We ran DFT-PBEsol on Co20Al3B6 (Fm-3m, cubic) and found that its conventional cell volume is 1101 Å³, its number of atoms in the cell is 116 and its volume per atom is 9.490 Å³.
When VCl2 (Fd-3m, cubic) is calculated with r²SCAN+rVV10, the conventional cell volume (Z = 16) is 1015 Å³ and the volume per atom is 21.14 Å³.
We ran DFT (r2SCAN) on Mg4SiGeO8 (Pmc21, orthorhombic) and found that its conventional cell volume is 295.5 Å³ and its number of formula units Z is 2.
We ran DFT (r2SCAN) on Be3Sc2O3(BO3)2 (P3, trigonal) and found that its conventional cell volume is 146.6 Å³ and its number of atoms in the cell is 16.
We ran r²SCAN+rVV10 on Be2SiO4 (R-3) and found that its conventional cell volume (hexagonal axes, 126 atoms) is 1104 Å³.
When NbRu2Ge (Fm-3m, cubic) is calculated with TM, the conventional cell volume (Z = 4) is 233.2 Å³.
When Ti3W2VN6 (Amm2, orthorhombic) is calculated with DFT-PBE, the conventional cell volume is 231.1 Å³ and the number of formula units Z is 2.
When Hf2ZrTiN2 (Amm2, orthorhombic) is calculated with OFR2, the conventional cell volume (12 atoms) is 174.9 Å³.
We ran DFT (r2SCAN) on Cr2S3 (Pbcn, orthorhombic) and found that its conventional cell volume (20 atoms) is 332.6 Å³.
We ran rev-vdW-DF2 on In4Se3S (P3m1, trigonal) and found that its conventional cell volume is 466.1 Å³, its number of formula units Z is 2 and its volume per atom is 29.13 Å³.
We ran r²SCAN+rVV10 on Cu2In2Se3S (C2, monoclinic) and found that its conventional cell volume is 373.4 Å³ and its number of formula units Z is 2.
We ran rev-vdW-DF2 on RuNiCuAl3 (P4mm, tetragonal) and found that its conventional cell volume (Z = 1) is 77.30 Å³.